Calculated properties

Compound & Space group & System & measured & Functional & Remark & Result \\
\hline
YMoN$_3$ & C2/c & (110) slab, terminated by half a plane of N, with Y beneath & - & r2SCAN & - & surface relaxation Δz of the outer N atoms (relative to the slab center, outward positive) -0.11 angstrom \\
NbMn$_4$Ni$_{15}$ & P4/mmm & - & - & r2SCAN & - & Fermi-level DOS projected onto Nb 4d orbitals (per eV per Nb atom) 0.40; Fermi-level DOS projected onto Mn 3d orbitals (per eV per Mn atom) 0.14; Fermi-level DOS projected onto Ni 3d orbitals (per eV per Ni atom) 0.47 \\
Sc$_4$N$_2$Se$_3$ & C2/m & temp. 600 K & - & r2SCAN & - & cubic anharmonic force as a percentage of the harmonic force at classical thermal displacements 21; percentage of the inverse lifetime of heat-carrying phonons due to four-phonon collisions 18; percent of lattice heat conduction due to interband phonon tunneling 11 \\
Y2CuAgGa2 & P3m1 & - & - & r2SCAN & - & worst-axis ρ$_{0λ}$ 26.1 ×10⁻¹⁶ Ω m² \\
Zr$_2$PtNiGe$_2$ & R3m & - & - & r2SCAN & - & formation energy -0.97 eV/atom \\
CuScS$_2$ & P3m1 & temp. 300 K & - & r2SCAN & - & frequency ω at which the normalized cumulative κ$_L$ reaches 50% 44 1/cm; frequency ω at which the normalized cumulative κ$_L$ reaches 90% 136 1/cm \\
C$_{10}$H$_{12}$As$_2$ & P$\bar{1}$ & - & - & B1WC & - & calculated electronic band gap 3.76 eV \\
AgCuGa$_2$O$_4$ & P$\bar{6}$m2 & (11$\bar{2}$0) slab, AgCuGa$_2$O$_4$-terminated, with AgCuGa$_2$O$_4$ beneath & - & r2SCAN & - & surface relaxation Δz of the outer Ga atoms (relative to the slab center, outward positive) -0.20 angstrom; surface relaxation Δz of the outer Cu atoms (relative to the slab center, outward positive) -0.10 angstrom; surface relaxation Δz of the outer O atoms (relative to the slab center, outward positive) 0.05 angstrom; surface relaxation Δz of the outer Ag atoms (relative to the slab center, outward positive) 0.01 angstrom \\
As-for-Si substitution at the TiSi$_2$(311)/Si(111) interface, TiSi$_2$ in the C54 phase & - & impurity sheet density 1.3×10¹⁴ cm⁻² & - & r2SCAN & an idealized interface; this method failed its lab check & ΔSBH for electrons (doped − undoped) 0.00 eV \\
TlCuGaF$_6$ & C2 & - & - & r2SCAN & - & magnetization M 0.11 Bohr magnetons per atom \\
Cr$_2$Ti$_4$O$_{11}$ & P$\bar{1}$ & - & - & r2SCAN+U & - & elastic modulus c$_{45}$ 16.9 GPa; elastic modulus c$_{46}$ 12.3 GPa; elastic modulus c$_{56}$ -14.9 GPa \\
VMn$_2$GaO$_6$ & R3 & - & - & MVS & - & density of states N(E) averaged over approximately E$_F$ ± 0.2 eV 0.334 states/eV per atom; electron spin polarization in an energy window around E$_F$ 100 %; largest on-site spin moment 4.218 Bohr magnetons \\
NaPuSn$_2$Br$_8$ & P$\bar{1}$ & - & - & r2SCAN+rVV10 & - & distance to the convex hull 47 meV atom⁻¹; E$_{coh}$ 3.28 eV/atom; theoretical density 4.70 g/cm³; energy of formation including the spin-orbit interaction -1.296 eV/atom \\
Hf5MoN6 & C2/m & - & - & r2SCAN & - & Fermi-level DOS projected onto Hf 5d orbitals (per eV per Hf atom) 0.56; Fermi-level DOS projected onto Mo 4d orbitals (per eV per Mo atom) 0.70; Fermi-level DOS projected onto N 2p orbitals (per eV per N atom) 0.12 \\
AuIr$_5$S$_8$ & F$\bar{4}$3m & - & - & r2SCAN & - & D(E$_F$) 0.40 per eV per atom \\
HoFeO$_3$ (holmium orthoferrite) & Pnma & - & ordered moment 7.25 μB (for Ho, 1.25 K), saturation magnetisation 0.009098 T (weak ferromagnetism of canted antiferromagnet) & r2SCAN+U & 4f moments left out & maximum local moment m$_{max}$ 3.93 Bohr magnetons; saturation magnetic polarisation J$_s$ 0.00 T; energy gain of the FM state over the most stable alternative spin configuration -205 meV per magnetic atom \\
Ti$_3$RuAg$_4$ & P4/mmm & - & - & AM05 & - & magnetization M 0.08 Bohr magnetons per atom \\
Ge(TeO$_3$)$_2$ & P2$_1$/c & - & - & r2SCAN & - & root-mean-square displacement of Ge along one axis at 0 K 0.036 angstrom; root-mean-square displacement of Te along one axis at 0 K 0.035 angstrom; root-mean-square displacement of O along one axis at 0 K 0.058 angstrom \\
CsRaLaMoO$_6$ & F$\bar{4}$3m & - & - & HSE06 & - & calculated electronic band gap 3.27 eV \\
PtCu3 & I4/mmm & (100) surface, 3.7 Å film & - & GAM & - & work function φ 4.68 eV \\
Li$_6$WO$_6$ & R$\bar{3}$ & - & - & r2SCAN & - & conduction-band effective mass 2.10 mₑ \\
La2HfSe5 & Pnma & - & - & r2SCAN & - & distance to the convex hull 0.0 meV atom⁻¹; E$_{coh}$ 5.41 eV/atom; theoretical density 7.06 g/cm³; energy of formation including the spin-orbit interaction -2.053 eV/atom \\
Sr$_2$Ag$_2$O$_3$ & C2/m & - & - & r2SCAN & - & magnetization M 0.00 Bohr magnetons per atom \\
Ba$_3$Au$_2$P$_4$ & C2/m & - & - & r2SCAN+rVV10 & - & ε″ (interband, 0.5 eV) 25; ε″ (interband, 0.75 eV) 16; ε″ (interband, 1 eV) 9.9; ε″ (interband, 1.25 eV) 11; ε″ (interband, 1.5 eV) 12; ε″ (interband, 2 eV) 10 \\
CaCo$_3$B & Pm$\bar{3}$m & - & - & r2SCAN+rVV10 & - & magnetization M 0.82 Bohr magnetons per atom \\
Sr$_3$Si$_2$As$_4$ & C2/c & temperature: 300, mass of: Sr, mass: 137.3 & - & Boltzmann equation in r2SCAN, with Sr's mass set to 137.3 & - & wave-like tunneling fraction of the lattice thermal conductivity at room temperature from the Boltzmann transport equation in r2SCAN with the mass of one element altered 6.00 %; 4-phonon to total scattering rate ratio τ$_{4ph}$⁻¹/τ$_{tot}$⁻¹ for heat-carrying modes with one element's mass rescaled (phonon BTE, r2SCAN, 300 K) 8.0 %; phonon MFP at 50% κ$_L$ accumulation at room temperature from the r2SCAN BTE with the atomic mass of one element modified 42.5 nm; lattice thermal conductivity along the a axis at room temperature from the Boltzmann transport equation in r2SCAN with the atomic mass of one element changed 2.33 W/(m·K); r2SCAN lattice thermal conductivity κ$_{lat}$ in the b direction at room temperature from the Boltzmann transport equation with one element's mass altered 2.16 W/(m·K); c-axis lattice thermal conductivity at room temperature from the Boltzmann transport equation in r2SCAN with the atomic mass of one element altered 2.38 W/(m·K) \\
Ca$_3$PBr$_3$ & P2$_1$/m & - & - & HSE06 & - & calculated smallest direct band-gap energy E$_g$,dir 2.59 eV; calculated energy gap including spin-orbit interaction 2.58 eV \\
La$_8$RuAu$_2$ & C2/m & - & - & r2SCAN & - & K$_0$ 32 GPa \\
ScHfIrCo & F$\bar{4}$3m & (110) plane strained biaxially by +2% & - & HSE06 & - & density of states N(E) averaged over approximately E$_F$ ± 0.2 eV 0.217 states/eV per atom; electron spin polarization in an energy window around E$_F$ 61.01 %; largest on-site spin moment 1.688 Bohr magnetons \\
Ba2LaNbO6 & C2/m & +1% uniaxial strain along [100] & - & LDA & - & calculated direct band gap 3.188 eV \\
CeNiP$_2$ & I$\bar{4}$m2 & - & - & r2SCAN & - & ε″ (interband, 3 eV) 11; ε″ (interband, 5 eV) 8.8 \\
Li3Ni3Sn2 & R3m & - & - & r2SCAN & - & plasma frequency ω$_p$ 4.56 eV; root mean square (RMS) electron velocity on the Fermi surface 5.02 ×10⁵ m/s; ρ$_0$ × λ 13.9 ×10⁻¹⁶ Ω m²; ħω_p,min 3.33 eV; ω$_p$,max 5.07 eV; ρ × λ (best axis) 11.4 ×10⁻¹⁶ Ω m² \\